First-principles data

## Ni3Cu2Al (space group P-3m1, #164)
r2SCAN results
degree of current spin polarization (negative when minority-spin dominated): 32 %
lowest intraband plasma frequency over all polarization directions: 3.59 eV
largest principal value of the plasma frequency tensor: 4.05 eV
bulk resistivity times mean free path, ρ0λ: 13.6 10⁻¹⁶ Ω m²
(ρλ)_min (best transport axis): 13.0 10⁻¹⁶ Ω m²
resistivity times electron mean free path along the axis where the product is largest: 14.0 10⁻¹⁶ Ω m²

## Ba2Ca3Al5Si5 (space group P-6m2, #187)
r2SCAN results
degree of current spin polarization (negative when minority-spin dominated): 0.00 %
lowest intraband plasma frequency over all polarization directions: 1.82 eV
largest principal value of the plasma frequency tensor: 3.85 eV
bulk resistivity times mean free path, ρ0λ: 24.6 10⁻¹⁶ Ω m²
(ρλ)_min (best transport axis): 18.7 10⁻¹⁶ Ω m²
resistivity times electron mean free path along the axis where the product is largest: 66.8 10⁻¹⁶ Ω m²